DFT results

Within r2SCAN+rVV10, Ni₄V₄SbTe₇ [Pm] is found to have an E_form of -0.37 eV per atom.
intermetallic La₃YNi₂ [C2/m] was studied in r2SCAN, where its ρλ product along the least favorable axis equals 52.6 ×10⁻¹⁶ Ω m² and its spin polarization of the current equals -2 %.
the niobium nickel boride NbNiB₃ [Cmcm] was studied in r2SCAN, where its elastic tensor component C44 equals 80.3 GPa.
the titanium germanide TiGe [Pnma] was studied in r2SCAN, where its current spin polarisation (positive for majority spin) equals 0.00 %, its lowest Drude plasma frequency in any crystal direction equals 1.98 eV, its ωp (maximum over directions) equals 2.06 eV, its electron mean free path–resistivity product λρ_0 equals 44.8 10⁻¹⁶ Ω m², its resistivity times electron mean free path along the axis where the product is smallest equals 43.7 10⁻¹⁶ Ω m² and its worst-axis ρλ product equals 45.8 10⁻¹⁶ Ω m².
Nb(S₂)(P₂S₆) [Cmce] was studied in r2SCAN+rVV10, where its 4d orbital population per Nb atom (occupied states) equals 4.0, its normalized first moment of the occupied Nb 4d projected density of states about the VBM equals -2.98 eV, its 3p orbital population per P atom (occupied states) equals 2.8, its 3p orbital population per S atom (occupied states) equals 4.3 and its normalized first moment of the occupied S 3p projected density of states about the VBM equals -3.39 eV.
Within PBEsol, Ge₅SiN₈ [F4̄3m] (-1.5% equibiaxial strain in (111)) is found to have an E_strain of 8.795 meV per atom and a mean in-plane stress (negative in compression) of -9.997 GPa.
Within r2SCAN, RuO₂F₂ [P4₁2₁2] (remark: elastically unstable) is found to have an elastic tensor component C11 of 62.7 GPa, an elastic tensor component C12 of 91.3 GPa, an elastic tensor component C13 of 52.4 GPa, an elastic tensor component C33 of 145 GPa, an elastic tensor component C44 of 58.3 GPa and an elastic tensor component C66 of 41.2 GPa.
Within r2SCAN+rVV10 shifted to the HSE06 gap, GeAsSe [C2/m] is found to have a long-wavelength index of refraction of 3.21, an ε∞ of 10.3, a refractive index n (λ = 589 nm) of 3.46, a birefringence in the long-wavelength limit of 0.330, a birefringence value (Δn) at λ = 589 nm of 0.619 and a direct absorption onset at α = 1 μm⁻¹ of 1.22 eV.
La3CoC4 [C2/m] was studied in r2SCAN, where its E_form equals -0.31 eV per atom.
Within r2SCAN, the barium neptunium titanium oxide Ba₃NpTi₂O₉ [P3̄m1] is found to have a conduction-band effective mass of 1.30 m_0.
Within r2SCAN, the scandium zinc tin oxide Sc₄ZnSnO [Cmcm] is found to have an avg. Bader vol. (Sc) of 12.6 Å³, an avg. Bader vol. (Zn) of 33.7 Å³, an avg. Bader vol. (Sn) of 39.4 Å³ and an avg. Bader vol. (O) of 12.1 Å³.
the strontium tungsten nitride SrWN₃ [C2/m] was studied in r2SCAN, where its ratio of bulk modulus to shear modulus equals 2.02, its P-wave velocity VP equals 5.00 km s⁻¹, its transverse elastic wave velocity vt equals 2.73 km s⁻¹, its vm equals 3.04 km s⁻¹, its ΘD equals 366 K and its minimum lattice thermal conductivity κ_min equals 0.95 W/(m·K).
the VTe₂/monolayer ZrSe₂ junction was studied in r2SCAN+rVV10 with HSE06 band edges (remark: this method failed a lab check: a barrier's change between two contacts, against spectra), where its Schottky barrier Φn equals 0.265 eV and its Schottky barrier Φp equals 0.777 eV.
Within r2SCAN, Hf3Au2In3 [P-62m] is found to have a shear modulus of elasticity of 50.0 GPa, a Young's modulus of 132 GPa, a negative ratio of transverse to axial strain of 0.32, a volumetric mass density of 12.7 g/cm3, a bulk modulus of elasticity of 121 GPa and an elastic anisotropy (universal index) of 0.55.
intermetallic Ti₃Ta₃Ir₂ [R32] was studied in r2SCAN, where its Fermi-level DOS projected onto Ti 3d orbitals (per eV per Ti atom) equals 0.65, its Fermi-level DOS projected onto Ta 5d orbitals (per eV per Ta atom) equals 0.54 and its Fermi-level DOS projected onto Ir 5d orbitals (per eV per Ir atom) equals 0.33.
Within r2SCAN, the titanium nickel antimonide Ti₃Ni₄Sb₄ [I4̄2m] (at 600 kelvin) is found to have a frequency at 50% cumulative lattice thermal conductivity of 54 cm⁻¹ and a frequency at 90% cumulative lattice thermal conductivity of 110 cm⁻¹.
Within vdW-DF-cx, a (110)-oriented surface of magnesium platinum arsenide MgPtAs [F4̄3m] (12.8 Å thick film) is found to have a vacuum work function of 4.32 eV.
Within r2SCAN, La2Ru2Ga2C [C2/m] is found to have a λe-ph of 0.45, a relative contribution of the three lowest phonon branches to λ of 36 %, a Tc of 0.55 K, a Tc^aniso of 0.56 K, a critical temperature Tc estimated with McMillan's equation of 0.65 K and a Tc (Allen-Dynes) of 0.66 K.
the potassium nickel scandium fluoride KNiScF₆ [Imma] was studied in HSE06, where its calculated bandgap equals 6.04 eV.
Within PET-OMat-S (machine-learned potential), TiAg4Cu5 [P3m1] is found to have a c44 of 26.88 GPa, a Hill-averaged Poisson ratio of 0.387, a polycrystalline longitudinal elastic wave velocity vl of 4.050 km s⁻¹, a speed of sound (shear waves, polycrystal) of 1.738 km s⁻¹ and a Debye temperature from elastic wave velocities of 237.6 K.
Pd5GeP [P4/mmm] was studied in r2SCAN, where its cell volume per atom equals 14.9 Å^3/atom.
Within r2SCAN, intermetallic W₄Ir₂PtAg [Pmm2] (+1% equibiaxial strain in (001)) is found to have a density of electronic states g(E) within roughly 0.2 eV on either side of the Fermi level of 0.500 states/eV per atom, an E_strain of 5.772 meV per atom and a mean in-plane stress (negative in compression) of 6.054 GPa.
Within TM, intermetallic Rh₃IrAl₄ [P4/mmm] is found to have a cell volume per atom of 13.2 Å^3/atom.
Within PBEsol, the francium cesium platinum hydride FrCsPtH₂ [Cmcm] is found to have an average electronic part of the relative permittivity of 5.467 and a long-wavelength index of refraction (isotropic average) of 2.338.
Within r2SCAN, intermetallic Mn₆FeIr [P4/mmm] is found to have a plasma frequency ωp of 3.11 eV, an RMS Fermi velocity of 3.52 ×10⁵ m/s, a ρ0λ product of 19.8 ×10⁻¹⁶ Ω m², a min. plasma freq. of 3.06 eV, a maximum plasma frequency of 3.13 eV and a resistivity–mean free path product along the best axis of 19.4 ×10⁻¹⁶ Ω m².
Within r2SCAN, intermetallic Sr₄AlSn₃ [Pmm2] is found to have a plasma frequency ωp of 2.06 eV, an RMS Fermi velocity of 4.47 ×10⁵ m/s, a ρ0λ product of 56.3 ×10⁻¹⁶ Ω m², a min. plasma freq. of 0.55 eV, a maximum plasma frequency of 3.01 eV and a resistivity–mean free path product along the best axis of 27.9 ×10⁻¹⁶ Ω m².
Within PBEsol+DMFT, LaNiAs2 [P4/nmm] is found to have a largest long-lived d-shell local moment in the paramagnetic state of 0.110 μ_B, a largest instantaneous d-shell magnetic moment of 1.010 μ_B and a quasiparticle mass enhancement of 1.230.
Within r2SCAN, the ytterbium ruthenium boride YbRu₃B₂ [P6/mmm] is found to have a mean Bader charge on ytterbium atoms of 1.45 e, a mean Bader charge on ruthenium atoms of -0.29 e and a mean Bader charge on boron atoms of -0.29 e.
intermetallic Ta₂Nb₄W [P1̄] was studied in r2SCAN, where its 450 nm reflectance equals 53 %, its 550 nm reflectance equals 52 %, its 633 nm reflectance equals 54 % and its 650 nm reflectance equals 54 %.
Holes in TeSe₂ [R3̄m] was studied in r2SCAN + spin-orbit coupling (remark: The undoped crystal's own electrons and holes change the coefficient by 10 μV/K or more up to 10¹⁹ per cm³ at 300 K, up to 10²⁰ at 600 K and up to 10²⁰ at 900 K, and the second set's often at heavier doping and lower temperature too. Those values, of which some even have their sign reversed, hang on the gap, and on giving electrons and holes the same relaxation time. r2SCAN usually makes a gap too narrow. HSE06 gives these bands a gap of 0.21 eV), where its maximum power factor divided by relaxation time at 300 K equals 33 ×10¹⁰ W/(m K² s), its maximum power factor divided by relaxation time at 600 K equals 65 ×10¹⁰ W/(m K² s) and its maximum power factor divided by relaxation time at 900 K equals 98 ×10¹⁰ W/(m K² s).
Within HSE06 + spin-orbit coupling, holes in Ba₄Se₃S [R3̄m] is found to have a maximum power factor divided by relaxation time at 300 K of 11 ×10¹⁰ W/(m K² s), a maximum power factor divided by relaxation time at 600 K of 24 ×10¹⁰ W/(m K² s) and a maximum power factor divided by relaxation time at 900 K of 37 ×10¹⁰ W/(m K² s).
intermetallic Hf₃Ir₂Au₃ [P6̄2m] was studied in r2SCAN, where its 5d orbital population per Hf atom (occupied states) equals 3.0, its band center ε_5d − EF of occupied Hf states equals -3.22 eV, its 5d orbital population per Ir atom (occupied states) equals 8.0, its band center ε_5d − EF of occupied Ir states equals -3.33 eV, its 5d orbital population per Au atom (occupied states) equals 9.6 and its band center ε_5d − EF of occupied Au states equals -5.01 eV.